{"formula": "RhCu6", "sg": "R-3m", "xc": "r²SCAN", "volume of the conventional unit cell (hexagonal axes) [Å³]": 249.5, "number of formula units Z": 3, "volume per atom [Å³]": 11.88}
{"formula": "V2AlB6", "sg": "P6/mmm", "xc": "r²SCAN", "volume of the unit cell (Z = 1) [Å³]": 72.09, "volume per atom [Å³]": 8.010}
{"formula": "GaP3Sb2", "sg": "P3m1", "xc": "GGA-PBEsol", "remark": "doubtful: it relaxed to a cell whose proportions differ from the given one's by over 8%", "unit cell volume [Å³]": 161.7, "number of formula units Z": 1}
{"formula": "VFeC", "sg": "P4/nmm", "xc": "r²SCAN", "volume of the conventional unit cell [Å³]": 61.08, "number of formula units Z": 2}
{"formula": "Ga2Al2PBi3", "sg": "P3m1", "xc": "r²SCAN", "volume of the unit cell (8 atoms) [Å³]": 230.8}
{"formula": "HfSe2Si6TiZr2", "sg": "Amm2", "xc": "r²SCAN", "conventional cell volume [Å³]": 408.0, "number of formula units Z": 2, "volume per atom [Å³]": 17.00}
{"formula": "GaMgNi2", "sg": "Fm-3m", "xc": "r²SCAN+rVV10", "cell volume [Å³]": 198.2, "number of atoms in the cell": 16}
{"formula": "Cd5MgS2Se4", "sg": "Cm", "xc": "PET-OMAD-S (machine-learned potential)", "unit cell volume (Z = 2) [Å³]": 637.8}
{"formula": "ZnTiCl6", "sg": "Fm-3m", "xc": "GGA-PBEsol", "cell volume (Z = 4) [Å³]": 856.3}
{"formula": "SrZnO2", "sg": "Pnma", "xc": "r²SCAN", "unit-cell volume [Å³]": 220.0, "number of formula units Z": 4, "volume per atom [Å³]": 13.75}
{"formula": "HfAu2Ga", "sg": "Fm-3m", "xc": "PET-OMAD-S (machine-learned potential)", "cell volume V (16 atoms) [Å³]": 280.2}
{"formula": "WIn2B2", "sg": "Imm2", "xc": "GGA-PBEsol", "unit cell volume [Å³]": 154.1, "number of formula units Z": 2}
{"formula": "SnSi5", "sg": "P-3m1", "xc": "WC", "volume of the conventional unit cell (12 atoms) [Å³]": 261.9}
{"formula": "Zr2NbBi", "sg": "P4/mmm", "xc": "r²SCAN", "unit-cell volume (4 atoms) [Å³]": 87.84}
{"formula": "Al4Co3Pt", "sg": "P4/mmm", "xc": "r²SCAN", "unit cell volume (Z = 1) [Å³]": 96.27}
{"formula": "CrMn2O6", "sg": "P1", "xc": "r²SCAN+U", "volume of the conventional unit cell [Å³]": 88.47, "number of atoms in the cell": 9, "volume per atom [Å³]": 9.830}
{"formula": "CoF6Y", "sg": "C2", "xc": "r²SCAN+U", "unit cell volume (16 atoms) [Å³]": 221.8}
{"formula": "Al2Ga2NSb3", "sg": "P-4m2", "xc": "MACE-MPA-0 (machine-learned potential)", "remark": "doubtful: it relaxed to a cell whose proportions differ from the given one's by over 8%", "volume of the unit cell [Å³]": 194.4, "number of formula units Z": 1, "volume per atom [Å³]": 24.30}
{"formula": "alpha-nickel molybdate", "xc": "r²SCAN+U", "unit cell volume (Z = 8) [Å³]": 590.4}
{"formula": "Ag3P2Pt3Y2", "sg": "Fmm2", "xc": "r²SCAN", "cell volume [Å³]": 738.9, "number of formula units Z": 4, "volume per atom [Å³]": 18.47}
{"formula": "H4I8La3Sc", "sg": "Imm2", "xc": "r²SCAN+D3(BJ)", "unit-cell volume [Å³]": 913.0, "number of formula units Z": 2}
{"formula": "Ca4Mg4SSeTe6", "sg": "Pm", "xc": "GGA-PBEsol", "volume of the conventional unit cell (16 atoms) [Å³]": 528.7, "volume per atom [Å³]": 33.04}
{"formula": "B2 MgSc", "sg": "Pm-3m", "xc": "DFT-LDA", "volume of the conventional unit cell [Å³]": 44.21, "number of atoms in the cell": 2, "volume per atom [Å³]": 22.11}
{"formula": "HfZrS4", "sg": "Pc", "xc": "GGA-PBE", "volume of the conventional unit cell [Å³]": 247.2, "number of formula units Z": 2}
{"formula": "C6H4ClN3", "sg": "P-1", "xc": "PET-MAD-S 1.6+D3(BJ) (machine-learned potential)", "volume of the conventional unit cell [Å³]": 299.2, "number of atoms in the cell": 28}
{"formula": "Cd3SnZn2", "sg": "P4/mmm", "xc": "r²SCAN+SOC", "conventional cell volume (6 atoms) [Å³]": 122.1}
{"formula": "Be3MgO4", "sg": "Pca2_1", "xc": "HSE", "cell volume V (32 atoms) [Å³]": 246.7}
{"formula": "AgTe2Se", "sg": "I4/mmm", "xc": "r²SCAN+D4", "unit-cell volume [Å³]": 203.9, "number of formula units Z": 2}
{"formula": "Cu16S32SiSn7Zn8", "sg": "Cm", "xc": "r²SCANh", "volume of the conventional unit cell [Å³]": 2509, "number of formula units Z": 2}
{"formula": "AsBaO6ScSr", "sg": "F-43m", "xc": "r²SCAN", "cell volume V [Å³]": 495.4, "number of formula units Z": 4, "volume per atom [Å³]": 12.39}
{"formula": "LuYO2(O2)", "sg": "Cm", "xc": "r²SCAN", "volume of the conventional unit cell [Å³]": 150.0, "number of formula units Z": 2, "volume per atom [Å³]": 12.50}
{"formula": "C3Hf4Sn", "sg": "P6_3/mmc", "xc": "r²SCAN", "cell volume V (Z = 2) [Å³]": 238.6}